First-principles data

r2SCAN+U gives CaV4O10 in P-1 a cell volume V of 401.7 Å³ and a number of atoms in the cell of 30.
PET-OMat-S (machine-learned potential) predicts that Ba2WO5 in Pnma has a unit cell volume of 515.3 Å³ and a number of atoms in the cell of 32.
DFT-LDA gives Ca2F2Te in #69 a volume of the conventional unit cell (Z = 4) of 363.8 Å³.
r2SCAN meta-GGA predicts that GePd3 in #221 has a volume of the conventional unit cell (Z = 1) of 59.10 Å³ and a volume per atom of 14.78 Å³.
DFT (PBEsol) predicts that Hf2KO6Pb in #15 has a unit cell volume (Z = 4) of 695.2 Å³.
DFT-LDA predicts that AlBNSb in #156 has a unit-cell volume (4 atoms) of 60.82 Å³.
r2SCAN meta-GGA predicts that Cd2Zn2SiGeS8 in C2/m has a unit cell volume of 556.7 Å³ and a number of formula units Z of 2.
HISS predicts that AlAs3Ga4N2 in #5 has a cell volume V of 337.3 Å³ and a number of atoms in the cell of 20.
r2SCAN meta-GGA predicts that La3Mg2Y in #10 has a cell volume of 399.1 Å³ and a number of formula units Z of 2.
r2SCAN meta-GGA gives Hf2Nb8ScTa4 in #139 a volume of the unit cell (30 atoms) of 571.2 Å³.
HSE06 hybrid DFT predicts that Ti3MoW2Ge2Si in Amm2 has a volume of the unit cell (18 atoms) of 275.0 Å³.
r2SCAN+rVV10 gives α-PdCl2 in Pnnm a cell volume of 134.6 Å³ and a number of atoms in the cell of 6.
r2SCAN meta-GGA gives α-GeN2Sr2 a conventional cell volume of 746.0 Å³, a number of formula units Z of 8 and a volume per atom of 18.65 Å³.
DFT (PBEsol) gives Br4K2O2Os in #139 a unit cell volume (Z = 2) of 480.0 Å³ and a volume per atom of 26.66 Å³.
SevenNet-0 (machine-learned potential) gives rock-salt CdS in Fm-3m a cell volume V (Z = 4) of 166.9 Å³.
r2SCAN meta-GGA predicts that CrF6Na2 in #136 has a unit cell volume (Z = 2) of 235.8 Å³ and a volume per atom of 13.10 Å³.
HSE06+D3 predicts that AgGaMgTe3 in #8 has a cell volume (Z = 2) of 362.5 Å³.
MS2 predicts that Ba2GeZn in #38 has a unit cell volume of 270.7 Å³ and a number of formula units Z of 2.
r2SCAN meta-GGA predicts that KRhSe2 in C2/m has a conventional cell volume (Z = 2) of 184.7 Å³.
DFT (PBEsol) predicts that FeB-type PtY has a cell volume of 171.4 Å³ and a number of atoms in the cell of 8.
DFT (PBEsol) gives Heusler Au2InZr a cell volume V of 303.3 Å³, a number of atoms in the cell of 16 and a volume per atom of 18.96 Å³.
rev-vdW-DF2 gives antimony triiodide in #173 a volume of the unit cell of 327.9 Å³ and a number of formula units Z of 2.
DFT (PBEsol) predicts that PRbTl in #12 has a volume of the unit cell (12 atoms) of 350.8 Å³.
r2SCAN+SOC predicts that AgMg2Sc in #216 has a unit cell volume of 320.7 Å³, a number of formula units Z of 4 and a volume per atom of 20.04 Å³.
DFT (PBE) gives Bi2GeS2Te2 in #44 a unit cell volume of 432.5 Å³ and a number of formula units Z of 2.
MACE-MPA-0+D3(BJ) (machine-learned potential) predicts that CdHgSe6Zn4 in #156 has a unit cell volume (Z = 1) of 298.2 Å³.
optB88-vdW gives 1T-TiSSe in P3m1 a unit cell volume of 62.94 Å³, a number of atoms in the cell of 3 and a volume per atom of 20.98 Å³.
r2SCAN+rVV10 predicts that Ag2BeSe4Si in #82 has a unit cell volume of 352.0 Å³, a number of formula units Z of 2 and a volume per atom of 22.00 Å³.
DFT (PBEsol) gives MgTiZr2 in #123 a unit cell volume of 83.60 Å³, a number of formula units Z of 1 and a volume per atom of 20.90 Å³.
optB88-vdW predicts that Al4As3P in #215 has a unit cell volume of 182.5 Å³ and a number of formula units Z of 1.
rVV10 predicts that carbon ditelluride in #60 has a unit cell volume of 404.1 Å³ and a number of formula units Z of 4.
r2SCAN+U gives Cl3CrRb in #140 a unit cell volume (Z = 4) of 509.6 Å³.